DFT results

α-Ti in P6₃/mmc / r2SCAN+rVV10 / volume of the conventional unit cell 34.31 Å³ / number of atoms in the cell 2
Ca₃GeN₃ in R3̄ / DFT-PBEsol / volume of the conventional unit cell (hexagonal axes) 668.6 Å³ / number of atoms in the cell 42
Pt₂W₅Mo in C2/m / DFT-PBEsol / volume of the conventional unit cell 247.9 Å³ / number of formula units Z 2 / volume per atom 15.50 Å³
Mo₄Sm₂SrO₁₆ in C2/c / DFT-HSE06 / volume of the conventional unit cell 1293 Å³ / number of formula units Z 4
GaAuSc in P6₃mc / PET-OMat-S (machine-learned potential) / volume of the conventional unit cell 112.0 Å³ / number of formula units Z 2
VFePdNi in P2/m / DFT-r2SCAN (remark: doubtful) / volume of the conventional unit cell (4 atoms) 51.43 Å³
anatase HfO2 in I41/amd / DFT-r2SCAN / volume of the conventional unit cell 165.8 Å³ / number of atoms in the cell 12
Cd2HgMg2S4Se in Imm2 / DFT-r2SCAN / volume of the conventional unit cell 402.7 Å³ / number of atoms in the cell 20
YbBr2 in Pnnm / r2SCAN+rVV10 / volume of the conventional unit cell 190.4 Å³ / number of formula units Z 2
W₂O₅I₂ in Fmm2 / r2SCANh / volume of the conventional unit cell 730.4 Å³ / number of formula units Z 4 / volume per atom 20.29 Å³
HgZn3SSe3 in Cm / DFT (LDA) / volume of the conventional unit cell (16 atoms) 363.6 Å³
Co₃Rb₄F₁₂ in C2/m / r2SCAN+U / volume of the conventional unit cell 559.0 Å³ / number of formula units Z 2 / volume per atom 14.71 Å³
Ba2InO3Br in P4/nmm / MACE-MPA-0+D3(BJ) (machine-learned potential) / volume of the conventional unit cell (Z = 2) 287.7 Å³
Ta₂CN in Pmma / DFT-PBE / volume of the conventional unit cell 177.4 Å³ / number of atoms in the cell 16 / volume per atom 11.09 Å³
WZr in Fd3̄m / DFT-HSE06 / volume of the conventional unit cell (Z = 8) 293.7 Å³
TiRaLi₂Se₄ in I4̄2m / PET-MAD-S 1.6 (machine-learned potential) / volume of the conventional unit cell (Z = 2) 443.0 Å³
AuY₂O₂ in I4/mmm / r2SCAN+rVV10 / volume of the conventional unit cell 175.6 Å³ / number of formula units Z 2
La2CdCuSi2 in P-6m2 / vdW-DF3-opt2 / volume of the conventional unit cell (Z = 1) 137.1 Å³
YRhS in F-43m / DFT-PBEsol / volume of the conventional unit cell 226.0 Å³ / number of atoms in the cell 12
α-BeO / DFT-r2SCAN / volume of the conventional unit cell (4 atoms) 27.39 Å³
PbBiO2Cl in Cmcm / DFT-PBE / volume of the conventional unit cell (20 atoms) 408.7 Å³
DyYS2Br2 in Pmm2 / r2SCAN+rVV10 / volume of the conventional unit cell 173.8 Å³ / number of atoms in the cell 6 / volume per atom 28.97 Å³
HfIrAg in Cmcm / DFT-r2SCAN / volume of the conventional unit cell (12 atoms) 211.4 Å³
SbTe in I4/mmm / HSEsol / volume of the conventional unit cell 242.6 Å³ / number of formula units Z 4